| Crystal | Functional | Remark | Result |
|---|---|---|---|
| amorphous Nb70Si30 | r2SCAN | a learned potential made the glass; this method failed its lab check | total thermal conductivity k (600 K) 9.41 W/(m K) |
| non-crystalline Mg–Cu–P (56 at.% Mg, 23 at.% Cu and 21 at.% P) | r2SCAN | a learned potential made the glass; the alloy has partly unmixed; this method failed its lab check | total thermal conductivity k (100 K) 1.06 W/(m K); total thermal conductivity k (150 K) 1.47 W/(m K); total thermal conductivity k (200 K) 1.83 W/(m K); total thermal conductivity k (250 K) 2.15 W/(m K); total thermal conductivity k (400 K) 3.10 W/(m K); total thermal conductivity k (500 K) 3.74 W/(m K) |